## aluminate sodalite Ca₄Al₆WO₁₆ (space group I4̄3m)
PBE+U results
calculated smallest direct gap: 3.96 eV

## orthorhombic Ag1 Cu2 I4 Rb1 (space group I222)
HSE06 results
calculated smallest direct gap: 3.88 eV
calculated band gap with SOC: 3.40 eV
calculated minimum direct band gap with spin-orbit coupling: 3.72 eV

## tetragonal Nd1 P1 S4 (space group I4₁/acd)
HSE06 results
remark: 4f levels left out
calculated smallest direct gap: 3.32 eV

## orthorhombic Ca1 Si1 (space group P2₁2₁2₁)
r2SCAN results
calculated smallest direct gap: 0.75 eV